Crystal & Symmetry & Theory & Remark & Total magnetic moment per formula unit [Bohr magnetons] \\
\hline
Mn-Pd compound MnPd$_{2}$ & #62 & LAK & - & 0.00 \\
zinc vanadium oxide Zn$_{2}$VO$_{4}$ & #227 & SOGGA & another spin order may be lower & 1.00 \\
Eu2Cd6Al3 & R-3c & PBE+U & - & 0.00 \\
lanthanum bismuth telluride LaBi$_{2}$Te & #63 & r2SCAN+rVV10 & - & 0.00 \\
Sm-Zn-Al compound Sm$_{2}$ZnAl & #65 & HSE06 & another spin order may be lower & 11.45 \\
palladium gold arsenide Pd$_{6}$Au$_{5}$As & #71 & r2SCAN & - & 0.00 \\
BeCu$_{2}$GeS$_{4}$ & #121 & r2SCAN & - & 0.00 \\
Sc$_{4}$SbTe$_{3}$ & #139 & r2SCAN+rVV10 & - & 0.00 \\